Calculated properties

With SCAN+rVV10, we obtain for KP3O8 (C2/m) a unit cell volume (24 atoms) of 284.8 Å³.
Calculations on germanium oxide (I4_1/amd) with rigid-ion Morse (force field) yield a unit cell volume (12 atoms) of 122.3 Å³.
With PBEsol+D3(BJ), we obtain for AlAuSeS (Cm) a unit cell volume (Z = 6) of 482.8 Å³.
With r2SCAN meta-GGA, we obtain for Al4LaSi3 (C2/m) a unit cell volume of 662.1 Å³ and a number of atoms in the cell of 32.
Calculations on GeSi2 (I4_1/amd) with r2SCAN meta-GGA yield a unit cell volume of 250.9 Å³, a number of atoms in the cell of 12 and a volume per atom of 20.91 Å³.
With r²SCAN+rVV10, we obtain for thallium dilead pentabromide (I4/mcm) a unit cell volume (Z = 4) of 981.8 Å³.
Calculations on Rb4AuBr3 (Cmmm) with BEEF-vdW yield a unit cell volume (16 atoms) of 726.9 Å³.
With PET-OMat-S (machine-learned potential), we obtain for Mn2Sc2Ca4O11 (P4/mmm) (remark: not the ground state) a unit cell volume (19 atoms) of 235.0 Å³ and a volume per atom of 12.37 Å³.
With DFT (PBE), we obtain for BiYbSb (Cmcm) a unit cell volume of 346.7 Å³ and a number of formula units Z of 4.
Calculations on GaInO2 (R3m) with HSE06+D3 yield a unit cell volume (hexagonal axes) of 166.2 Å³, a number of formula units Z of 3 and a volume per atom of 13.85 Å³.
With r²SCAN+rVV10, we obtain for K4Hf3Se14 (C2/c) a unit cell volume of 2486 Å³ and a number of formula units Z of 4.
Calculations on Mn17Sc2C2 (C2/m) with r2SCAN meta-GGA yield a unit cell volume of 585.9 Å³ and a number of formula units Z of 2.
With DFT (PBEsol), we obtain for W3Al2 (C2/m) a unit cell volume (10 atoms) of 153.0 Å³.
With DFT (PBE), we obtain for RbCsSe (P4/nmm) a unit cell volume (Z = 2) of 287.0 Å³.
Calculations on Mg7Si8O22(O2) (C2/m) with r2SCAN meta-GGA yield a unit cell volume of 902.5 Å³, a number of atoms in the cell of 78 and a volume per atom of 11.57 Å³.
With DFT (PBEsol), we obtain for GaAlZr4 (I422) a unit cell volume of 240.1 Å³ and a number of formula units Z of 2.
With DFT (PBEsol), we obtain for Al2Ga4Ir2Co3 (P-3m1) a unit cell volume of 146.6 Å³ and a number of formula units Z of 1.
Calculations on SnTaMoS6 (Cm) with rVV10 yield a unit cell volume of 373.0 Å³ and a number of atoms in the cell of 18.
Calculations on Cr2Ag2SbS6 (C2/m) with r2SCAN meta-GGA yield a unit cell volume of 499.8 Å³, a number of formula units Z of 2 and a volume per atom of 22.72 Å³.
Calculations on FeOCl-type titanium(III) oxychloride with HSE06 hybrid DFT yield a unit cell volume of 115.5 Å³ and a number of formula units Z of 2.
Calculations on Cd2AgCu3Si2S8 (C2) with r2SCAN meta-GGA yield a unit cell volume of 633.8 Å³, a number of atoms in the cell of 32 and a volume per atom of 19.81 Å³.
Calculations on In2NiCo (P3m1) with rSCAN (remark: doubtful: it relaxed to a cell whose proportions differ from the given one's by over 8%) yield a unit cell volume (4 atoms) of 70.94 Å³.
With SevenNet-0 (machine-learned potential), we obtain for SnGeO4 (Cmmm) a unit cell volume of 133.8 Å³ and a number of formula units Z of 2.
With r2SCAN meta-GGA, we obtain for Al2In3Sb5 (Imm2) a unit cell volume of 655.7 Å³ and a number of formula units Z of 2.
Calculations on In2SeS (P-3m1) with PET-MAD-S 1.6+D3(BJ) (machine-learned potential) yield a unit cell volume (8 atoms) of 222.4 Å³.
Calculations on InTl3K2Cl6 (C2) with r²SCAN+SOC yield a unit cell volume (Z = 2) of 776.4 Å³.
Calculations on Mg4GeSe4S (Cm) with DFT (PBEsol) yield a unit cell volume (20 atoms) of 401.5 Å³.
With r²SCAN+rVV10, we obtain for antiperovskite InSc3B (Pm-3m) a unit cell volume of 101.8 Å³ and a number of atoms in the cell of 5.
With PET-OMat-S (machine-learned potential), we obtain for Au3Cu (Pm-3m) a unit cell volume (4 atoms) of 65.91 Å³.
Calculations on TiMo2Si2C5 (P3m1) with PET-OMat-S (machine-learned potential) yield a unit cell volume of 120.1 Å³ and a number of formula units Z of 1.
Calculations on ruthenium metal (I4/mmm) with DFT (PBE) yield a unit cell volume (2 atoms) of 28.51 Å³.
Calculations on Na5TlO4 (Pbca) with r2SCAN meta-GGA yield a unit cell volume (Z = 8) of 1234 Å³.